{"compound": "K3OsBr2F6", "space_group": "C2/m, No. 12", "method": "r2SCAN shifted to the HSE06 gap", "RI (long-wavelength limit)": 1.55, "ion-clamped dielectric constant": 2.39, "real part of the complex refractive index at 589 nm": 1.61, "static electronic birefringence": 0.014, "birefringence Δn at 589 nm": 0.061, "lowest photon energy with direct absorption coefficient α_dir ≥ 1 μm⁻¹ [eV]": 2.18}
{"compound": "HfRhIrIn", "space_group": "I-4m2", "method": "DFT-r2SCAN", "first-neighbor distance r(Hf–Ir) [Å]": 2.81, "first-neighbor distance r(Hf–Rh) [Å]": 2.81, "first-neighbor distance r(Rh–In) [Å]": 2.81}
{"compound": "Zr3Pd4Bi2Sb2", "space_group": "I-42m, No. 121", "system": "hole carriers", "method": "r2SCAN+SOC", "remark": "The undoped crystal's own electrons and holes change the coefficient by 10 μV/K or more up to 10¹⁸ per cm³ at 600 K and up to 10¹⁹ at 900 K, and the second set's often at heavier doping and lower temperature too. Those values, of which some even have their sign reversed, hang on the gap, and on giving electrons and holes the same relaxation time. HSE06 gives these bands a gap of 0.78 eV", "maximum power factor divided by relaxation time at 300 K [×10¹⁰ W/(m K² s)]": 16, "maximum power factor divided by relaxation time at 600 K [×10¹⁰ W/(m K² s)]": 38, "maximum power factor divided by relaxation time at 900 K [×10¹⁰ W/(m K² s)]": 50}
{"compound": "AgPb2HCl6", "space_group": "P2_1/c, No. 14", "method": "r2SCAN+rVV10", "mean atomic volume [Å^3/atom]": 22.8}
{"compound": "TiW5", "space_group": "C2/m, No. 12", "method": "DFT-r2SCAN", "mean atomic volume [Å^3/atom]": 15.8}
{"compound": "VMnRuPt", "space_group": "Pmmm, No. 47", "method": "DFT-r2SCAN", "average interband ε₂ between 800 and 2500 nm": 36}
{"compound": "Cu2HgTe2", "space_group": "Pmmn, No. 59", "method": "DFT-PBEsol", "remark": "doubtful", "density of states within about 0.2 eV of the Fermi energy [states/eV per atom]": 0.370}
{"compound": "Na2SiO3", "space_group": "Cmc2_1, No. 36", "system": "temp. 600 K", "method": "DFT-r2SCAN", "3rd-order/2nd-order force ratio in percent for thermal displacements with classical statistics": 22, "four-phonon share of heat-carrying phonon scattering in per cent": 20, "percentage of lattice thermal conductivity from wave-like tunnelling": 21}
{"compound": "Hf2Pt3SSe9", "space_group": "Cm, No. 8", "method": "rev-vdW-DF2", "mean atomic volume [Å^3/atom]": 22.4}
{"compound": "C8H12CdCl2N6O6", "space_group": "P-1, No. 2", "method": "r2SCAN+rVV10", "heat of formation [eV/atom]": -0.48}
{"compound": "Pb2PdCl6", "space_group": "P2_1/c, No. 14", "system": "Br_Cl center (site 3 of 3), dopant: Br, 8.33%", "method": "DFT-HSE06", "theoretical largest energy gap near the Fermi level [eV]": 2.962, "theoretical energy gap between occupied and unoccupied states [eV]": 2.962}
{"compound": "CaCoPdSi2", "space_group": "I-4m2", "method": "DFT-r2SCAN", "mean Bader basin volume V_Bader of Ca [Å^3]": 12.8, "mean Bader basin volume V_Bader of Co [Å^3]": 14.6, "mean Bader basin volume V_Bader of Pd [Å^3]": 20.1, "mean Bader basin volume V_Bader of Si [Å^3]": 16.9}
{"compound": "RbBaTaS4", "space_group": "Pnma, No. 62", "method": "r2SCAN+rVV10", "electron DOS mass mde [m_0]": 3.8, "electron effective density of states (Nc) at 300 K [per cm³]": 1.8e+20, "splitting between the lowest and second-lowest conduction bands [eV]": 0.00, "valence-band hole effective mass [m_0]": 1.1, "DOS effective mass m*_DOS (holes) [m_0]": 1.4, "300 K effective density of valence-band states NV [per cm³]": 4.3e+19}
{"compound": "CaTeO4", "space_group": "Pbcn, No. 60", "system": "temp. 600 K", "method": "DFT-r2SCAN", "κL along a in a single 100 nm grain [W m⁻¹ K⁻¹]": 2.0, "b-axis lattice thermal conductivity of a single 100 nm grain [W m⁻¹ K⁻¹]": 1.7, "lattice thermal conductivity κL of an individual 100 nm crystallite along the c axis [W m⁻¹ K⁻¹]": 3.0}
{"compound": "Ni(NO3)2·2H2O", "space_group": "P2_1/c, No. 14", "method": "r2SCAN+U+rVV10", "lattice vibrational free energy at 50 K [meV atom⁻¹]": 158, "lattice vibrational free energy at 100 K [meV atom⁻¹]": 157, "lattice vibrational free energy at 200 K [meV atom⁻¹]": 149, "lattice vibrational free energy at 298 K [meV atom⁻¹]": 137, "lattice vibrational free energy at 600 K [meV atom⁻¹]": 72, "lattice vibrational free energy at 1000 K [meV atom⁻¹]": -59}
{"compound": "C3H6S4", "space_group": "P21/c", "method": "r2SCAN+rVV10", "theoretical lowest direct bandgap [eV]": 3.04}
{"compound": "SrCaCuF6", "space_group": "P-31c", "method": "DFT-r2SCAN", "slope of Eg versus pressure [meV/GPa]": -9.7, "theoretical ∂Eg/∂(ln V) [eV]": 0.60, "theoretical volume deformation potential of the minimum direct band gap [eV]": 0.62, "normalized volume derivative of the magnetic moment, (V/M)(dM/dV)": 0.00, "B [GPa]": 61.4}
{"compound": "ScGa7N8", "space_group": "Cm", "system": "Si on Ga's site, site 4b at 0.25 0.25 0.5, in the growth that favours it most", "method": "r2SCAN with HSE06 band edges", "formation energy at the VBM for charge state +1 [eV]": -2.44, "formation energy at the VBM for charge state 0 [eV]": 0.92}
{"compound": "KAc2I7", "space_group": "Cmmm", "method": "r2SCAN+rVV10", "occupied I 5p band centre relative to the VBM [eV]": -1.67}
{"compound": "CaCuAl3", "space_group": "I4mm, No. 107", "method": "DFT-r2SCAN", "real part of the dielectric function at 633 nm": 2.0, "Im(ε) at 633 nm": 24}
{"compound": "CaAu2Zn10", "space_group": "Fmmm, No. 69", "method": "DFT-r2SCAN", "ε2 at 0.5 eV excluding the intraband (Drude) term": 145, "ε2 at 0.75 eV excluding the intraband (Drude) term": 92, "ε2 at 1 eV excluding the intraband (Drude) term": 54, "ε2 at 1.25 eV excluding the intraband (Drude) term": 35, "ε2 at 1.5 eV excluding the intraband (Drude) term": 26, "ε2 at 2 eV excluding the intraband (Drude) term": 17}
{"compound": "TiMo2Te4", "space_group": "C2/m, No. 12", "method": "r2SCAN+rVV10", "shear modulus [GPa]": 45, "Young's modulus of elasticity [GPa]": 111}
{"compound": "Zr3Ni4Bi4", "space_group": "I-42m, No. 121", "method": "DFT-r2SCAN", "stiffness coefficient c11 [GPa]": 193, "stiffness coefficient c12 [GPa]": 62.0, "stiffness coefficient c13 [GPa]": 60.6, "stiffness coefficient c33 [GPa]": 186, "stiffness coefficient c44 [GPa]": 52.5, "stiffness coefficient c66 [GPa]": 57.3}
{"compound": "Tl2BaNp3O12", "space_group": "C2/m, No. 12", "method": "r2SCAN+U", "Tl-site Vzz [×10²¹ V/m²]": -8.75, "(Vxx − Vyy)/Vzz at the Tl site": 0.48, "Ba-site Vzz [×10²¹ V/m²]": 3.78, "(Vxx − Vyy)/Vzz at the Ba site": 0.90, "magnitude of CQ(Ba) [MHz]": 21.6, "maximum barium nuclear quadrupole resonance (NQR) frequency [MHz]": 12.2}